Simulation summary

We ran DFT-r2SCAN on La2YSbAs (space group Pmc2_1, orthorhombic) and found that its volume of the unit cell is 296.5 Å³, its number of formula units Z is 2 and its volume per atom is 29.65 Å³.